Simulation summary

## hexagonal zirconium selenide (ZrSe) [P63/mmc]
DFT (r2SCAN) results
resistivity × MFP, worst axis: 25.1 ×10⁻¹⁶ Ω m²

## NiTi glass (atomic ratio Ni:Ti = 59:41)
DFT (r2SCAN) results
remark: a learned potential made the glass
density ρ: 6.999 g/cc
CN_avg: 12.28
mean bond length ⟨d⟩: 2.637 angstrom
formation energy per atom (E_form): -0.320 eV/atom

## Pb7Bi4Se13 [C2/m]
r²SCAN0 results
ΔH_f: -0.57 eV/atom

## tetragonal intermetallic W2Pt4CuNi [P4/nmm]
DFT (r2SCAN) results
density ρ: 18.51 g/cc
average nearest-neighbor distance ⟨d_NN⟩: 2.707 angstrom
unit cell dimension a: 3.829 angstrom
lattice constant c: 15.55 angstrom
average Pt-site bond length (12 nearest neighbors): 2.721 angstrom

## hexagonal titanium nickel germanide (TiNiGe) [P-62m], +0.8% (10-10) biaxial strain
optPBE-vdW results
electronic DOS in a window of about ±0.2 eV centered on the Fermi energy: 0.701 states/eV per atom
total energy per atom referenced to zero strain: 1.309 meV per atom
half-trace of the in-plane stress tensor (compression negative): 1.885 GPa

## ZnBeTe2 [I-42d]
r²SCAN+rVV10 results
distance between the nearest beryllium and tellurium atoms: 2.45 angstrom
distance between the nearest zinc and tellurium atoms: 2.63 angstrom

## monoclinic GeLiO5Ta [C2/c]
r²SCAN shifted to the HSE06 gap results
long-wavelength refractive index: 1.87
optical dielectric constant: 3.48
index of refraction n for 589 nm light: 1.90
Δn(λ → ∞): 0.084
Δn at 589 nm: 0.094
Abbe number V_d: 36

## tetragonal intermetallic Mn2Ga5 [P4/mbm]
DFT (r2SCAN) results
bulk modulus B_0: 84 GPa

## Zn3Al2Te6 [R3]
r²SCAN+rVV10 and r²SCAN results
hole–LO-phonon Fröhlich coupling α_h: 0.830
hole polaron binding energy: 22 meV
polaron mass for holes: 0.89 m₀
average LO phonon energy: 26 meV

## scandium (0001)/thorium dioxide (111) (fluorite type) stack
r²SCAN+rVV10 results
equilibrium interface separation d_eq: 1.48 angstrom

## rhombohedral potassium sodium yttrium chloride (KNa2YCl6) [R3]
r²SCAN+rVV10 results
electron DOS effective mass: 20 m₀
300 K effective density of conduction-band states N_C: 2.3e+21 cm⁻³
energy separation to the next conduction band: 0.01 eV
hole effective mass: 21 m₀
density of states effective mass of holes: 24 m₀
valence band effective density of states N_v at 300 K: 3e+21 cm⁻³

## monoclinic zinc zirconium niobium oxide (ZnZrNb2O8) [P2], antisite zirconium on the zinc sublattice
r²SCAN with HSE06 band edges results
remark: further charges may be stable
number of unpaired electrons per defect of charge +2: 0.00
number of unpaired electrons per defect of charge +1: 1

## tetragonal intermetallic TiMo2 [P4/nmm]
PET-MAD-S 1.6 (machine-learned potential) results
ΔH_f: -0.09 eV/atom

## hexagonal intermetallic ScZrGa [P63/mmc]
DFT (r2SCAN) results
logarithmic volume derivative of the magnetic moment: 1.52
bulk modulus: 90.2 GPa

## PbCl2-type barium chlorobromide
r²SCAN+rVV10 results
mean atomic volume: 32.3 A^3/atom

## chalcopyrite magnesium silicon diphosphide
DFT (r2SCAN) results
vibrational Helmholtz energy A_vib at 50 K: 55 meV per atom
vibrational Helmholtz energy A_vib at 100 K: 53 meV per atom
vibrational Helmholtz energy A_vib at 200 K: 43 meV per atom
vibrational Helmholtz energy A_vib at 298 K: 25 meV per atom
vibrational Helmholtz energy A_vib at 600 K: -70 meV per atom
vibrational Helmholtz energy A_vib at 1000 K: -253 meV per atom

## tetragonal intermetallic PdCu3Au4 [P4/mmm]
DFT (r2SCAN) results
colour parameter L*: 83
redness (a*): 1
CIELAB b*: 9
CIELAB chroma C*: 9

## m-zirconium(IV) oxide, strontium–silicon complex (Sr_{Zr}–Si_{Zr})
hybrid DFT (HSE06) results
remark: the host may rearrange around Si_Zr–Sr_Zr(0); a level of Si_Zr–Sr_Zr may be missing
metastable (-/0) charge transition level above the VBM: 1.86 eV
metastable (-/0) charge transition level below the CBM: 3.35 eV

## CoAs2Te2O10 [P-1]
r²SCAN+U results
shear modulus μ: 66.1 GPa
tensile modulus: 168 GPa
Poisson's ratio: 0.27
density ρ: 6.15 g/cc
bulk modulus: 118 GPa
Ranganathan–Ostoja-Starzewski anisotropy index: 0.70

## Ti3Au2C2 [R-3m]
DFT (PBEsol) results
ΔH_f: -0.73 eV/atom

## trigonal BaBiO6P [P312]
DD-r²SCANH results
theoretical energy gap: 3.68 eV

## orthorhombic Al2CdN4Si [Pnma]
r²SCAN+rVV10 results
density ρ: 4.60 g/cc
E_compound − E_competing phases: 50 meV per atom
cohesive energy: 5.29 eV/atom

## orthorhombic intermetallic TiCu4Al [Cmmm]
RPA@r²SCAN results
ΔH_f: -0.20 eV/atom

## hexagonal AsSb3Zr5 [P63/mcm]
DFT (r2SCAN) results
imaginary part of the interband dielectric function at 3 eV: 12
imaginary part of the interband dielectric function at 5 eV: 12

## hexagonal hafnium molybdenum chromium nitride (HfMo2CrN4) [P-6m2], P-6m2-ordered, unlike-pair fraction 14%
PBEsol+DMFT results
highest long-lived on-site d-electron moment in the paramagnetic (PM) phase: 2.039 μ_B
maximum instantaneous local moment of a d shell: 2.545 μ_B

## BaPdZn2Ga [Imm2]
DFT (r2SCAN) results
Drude plasma frequency: 4.83 eV
rms Fermi velocity ⟨v_F²⟩^(1/2): 6.87 ×10⁵ m/s
ρ_0 × λ: 15.0 ×10⁻¹⁶ Ω m²
lowest Drude plasma frequency: 4.10 eV
maximum plasma energy ħω_p: 5.18 eV
electrical resistivity times electron mean free path (ρ·λ) for transport along the best axis: 12.6 ×10⁻¹⁶ Ω m²

## orthorhombic La2SSeTe4 [Amm2]
r²SCAN+rVV10 results
upper limit of the phonon spectrum: 231 cm⁻¹
phonon band center: 116 cm⁻¹
θ_D (from mean phonon frequency): 222 K
maximum phonon gap width Δω_max: 0 cm⁻¹
ZPVE: 21.5 meV per atom
c_v at 298 K: 0.215 kJ/(kg K)

## antiperovskite Co3NPd
DFT (r2SCAN) results
min. optical phonon freq. at Γ (imag. as negative): 138.2 cm⁻¹

## tetragonal intermetallic Ti4FeRh5 [P4/mmm]
DFT (r2SCAN) results
average interband ε₂ between 800 and 2500 nm: 31

## Ag3BrI2 [Imm2]
TASK results
hole conductivity effective mass (directional harmonic mean): 0.582 m₀

## triclinic potassium vanadium selenide (K2VSe3) [P-1]
r²SCAN+rVV10 results
principal EFG component V_zz at the V site: 5.22 ×10²¹ V/m²
electric field gradient asymmetry η at the vanadium nucleus: 0.60
magnitude of e²qQ/h at the V site: 6.56 MHz
highest-frequency V NQR line: 1.35 MHz

## cubic intermetallic La2MnGa6 [Fm-3m]
DFT (r2SCAN) results
distance between the nearest manganese and gallium atoms: 2.60 angstrom
distance between the nearest lanthanum and gallium atoms: 3.21 angstrom